First-principles data

formula & symmetry & theory & result \\
\hline
Ti3MoCu2 & P4/mmm & PBEsol & unit cell volume 86.79 Å³; number of formula units Z 1 \\
Li3TlTeSe2 & P4/mmm & PBEsol & unit cell volume 181.3 Å³; number of atoms in the cell 7 \\
silver niobium selenide (Ag$_3$NbSe$_4$) & No. 215 & PET-OMat-S (machine-learned potential) & unit cell volume 243.1 Å³; number of atoms in the cell 8 \\
barium palladium oxide (BaPdO$_3$) & No. 182 & r2SCAN+D3(BJ) & unit cell volume 169.0 Å³; number of formula units Z 2; volume per atom 16.90 Å³ \\
calcium lithium arsenide (CaLiAs) & No. 139 & OFR2 & unit cell volume 255.0 Å³; number of formula units Z 4 \\
VCrMn2 & P4/mmm & r²SCAN & unit cell volume 55.28 Å³; number of atoms in the cell 4 \\
barium protactinium niobium oxide (BaPaNbO$_6$) & No. 182 & r²SCAN & unit cell volume 309.6 Å³; number of atoms in the cell 18 \\
Sc-Pd-Ni compound Sc$_4$PdNi$_3$ & No. 166 & PET-OMat-S (machine-learned potential) & unit cell volume (hexagonal axes, 24 atoms) 395.4 Å³; volume per atom 16.48 Å³ \\
ZrOS & No. 216 & PBE & unit cell volume (Z = 4) 192.2 Å³ \\
Ti-Mn-Ga compound Ti$_3$Mn$_4$Ga & No. 123 & r²SCAN & unit cell volume 116.3 Å³; number of atoms in the cell 8; volume per atom 14.54 Å³ \\
Zr2PdZn3In2 & P-4m2 & r²SCAN & unit cell volume 143.3 Å³; number of formula units Z 1 \\
AuCs$_2$SbCl$_6$ & No. 225 & PET-OMat-S (machine-learned potential) & unit cell volume (40 atoms) 1264 Å³ \\
Ti$_3$NbSi$_2$Ge$_2$ & No. 47 & r²SCAN & unit cell volume (8 atoms) 124.6 Å³ \\
Rb-Na-Sn compound Rb$_3$NaSn & No. 166 & r²SCAN & unit cell volume (hexagonal axes) 895.1 Å³; number of formula units Z 3 \\
Ta8VCrC8 & P4/m & r²SCAN & unit cell volume 214.0 Å³; number of atoms in the cell 18 \\
2H-SiC & P63mc & PET-MAD-S 1.6 (machine-learned potential) & unit cell volume 41.49 Å³; number of atoms in the cell 4 \\
rutile HfO$_2$ & No. 136 & LDA & unit cell volume 72.57 Å³; number of atoms in the cell 6 \\
lithium vanadium oxide (Li$_8$VO$_6$) & No. 148 & PBEsol & unit cell volume (hexagonal axes, 45 atoms) 362.4 Å³ \\
magnesium lead tin selenide (Mg$_2$PbSnSe$_4$) & No. 10 & HSE06 & unit cell volume 195.9 Å³; number of formula units Z 1; volume per atom 24.49 Å³ \\
La-Ir-Ag compound La$_2$IrAg & No. 160 & PBEsol & unit cell volume (hexagonal axes, 12 atoms) 334.0 Å³ \\
SiSe$_3$ & No. 9 & r2SCAN+rVV10 & unit cell volume 438.4 Å³; number of formula units Z 4 \\
Ni-Nb-Sn compound Ni$_2$NbSn & No. 225 & r²SCAN & unit cell volume (Z = 4) 232.5 Å³; volume per atom 14.53 Å³ \\
Fr3SiSe3 & C2/m & r2SCAN+rVV10 & unit cell volume 1098 Å³; number of formula units Z 4; volume per atom 39.23 Å³ \\
barium titanium oxide (Ba$_3$TiO$_5$) & No. 140 & r²SCAN & unit cell volume (36 atoms) 635.4 Å³ \\
NbC & P-6m2 & LDA & unit cell volume (2 atoms) 22.14 Å³ \\
TiHfCCl$_2$ & No. 156 & r2SCAN+rVV10 & unit cell volume (Z = 1) 83.00 Å³ \\
W2CoNiAl4 & P4mm & vdW-DF3-opt1 & unit cell volume 107.5 Å³; number of atoms in the cell 8; volume per atom 13.44 Å³ \\
Mg-Pd-Zn-Al compound MgPd$_2$ZnAl$_2$ & No. 164 & r²SCAN & unit cell volume 89.16 Å³; number of formula units Z 1 \\
TiSi$_5$C$_6$ & No. 156 & LDA & unit cell volume (Z = 1) 127.0 Å³; volume per atom 10.58 Å³ \\
CHN$_5$O$_3$ & No. 9 & r2SCAN+rVV10 & unit cell volume 423.4 Å³; number of atoms in the cell 40 \\
w-BAs & - & r²SCAN & unit cell volume 54.69 Å³; number of atoms in the cell 4 \\
Ga$_2$AsP & No. 115 & PET-MAD-S 1.6+D3(BJ) (machine-learned potential) & unit cell volume (8 atoms) 169.1 Å³; volume per atom 21.14 Å³ \\